First-principles data

CuRu$_4$Ta$_3$ (Pmmm) by HISS+SOC => cell volume (8 atoms) 118.9 Å³
Co$_3$Rh (Cmmm) by PBE => cell volume (Z = 4) 190.1 Å³
Ir$_5$Ta$_3$ (Amm2) by MS-PBEl => cell volume (16 atoms) 242.2 Å³, volume per atom 15.14 Å³
ZnSn$_2$CaO$_4$ (P4mm) by PBE+D3(BJ) => cell volume 120.5 Å³, number of atoms in the cell 8, volume per atom 15.06 Å³
ordered V$_2$Mo$_{0.75}$W$_{0.25}$Ni (I4/mmm) by HSE12 (remark: doubtful: the cell isn't fully relaxed) => cell volume (32 atoms) 415.8 Å³, volume per atom 12.99 Å³
Pb3Zr2O7 (I4/mmm) by PBE => cell volume (Z = 2) 371.1 Å³, volume per atom 15.46 Å³
SnCa$_2$S$_4$ (I-42m) by r2SCAN+rVV10 => cell volume (Z = 2) 351.7 Å³
YZn2 (Imma) by PBEsol => cell volume 229.3 Å³, number of formula units Z 4, volume per atom 19.10 Å³
GeTi3O8 (P2/m) by PBEsol => cell volume (Z = 1) 121.7 Å³
Al$_2$In$_2$N$_3$P (Cm) by r2SCAN => cell volume 241.7 Å³, number of atoms in the cell 16, volume per atom 15.10 Å³
SrO$_4$Br$_2$ (Ccce) by HSE06+D3 => cell volume 501.5 Å³, number of formula units Z 4, volume per atom 17.91 Å³
Ga4InN5 (Immm) by PBE0 => cell volume 199.8 Å³, number of formula units Z 2, volume per atom 9.991 Å³
PdSTe (P3m1) by PBE+D3(BJ) => cell volume (Z = 1) 59.30 Å³, volume per atom 19.77 Å³
CdHgTe2 (Cm) by MACE-MPA-0 (machine-learned potential) => cell volume 295.2 Å³, number of atoms in the cell 8
ordered ScAl$_{1.5}$In$_{1.5}$O$_6$ (R3) by MACE-MPA-0 (machine-learned potential) => cell volume (hexagonal axes, 60 atoms) 662.3 Å³
Au5HCl4 (I4/mmm) by PBE+D3(BJ) => cell volume 475.9 Å³, number of formula units Z 2
CoPtSr$_2$Si$_2$ (P-4m2) by r2SCAN => cell volume (6 atoms) 143.3 Å³
tetragonal potassium copper fluoride (I4/mcm) by BEEF-vdW => cell volume (Z = 4) 297.8 Å³
PtCo$_2$MnN (P4/mmm) by r2SCAN => cell volume (Z = 1) 56.80 Å³
BeXeF2 (C2221) by r2SCAN+rVV10 => cell volume 332.5 Å³, number of atoms in the cell 16
double perovskite WCdBa$_2$O$_6$ by PET-OMat-S (machine-learned potential) => cell volume (40 atoms) 612.1 Å³
AlYGe (Cmcm) by r2SCAN => cell volume 243.2 Å³, number of formula units Z 4
Be$_3$TeSe$_2$ (P6$_1$) by r2SCAN+rVV10 => cell volume 675.7 Å³, number of atoms in the cell 36
AgLu$_2$Mg (Fm-3m) by r2SCAN+SOC => cell volume (16 atoms) 377.4 Å³, volume per atom 23.58 Å³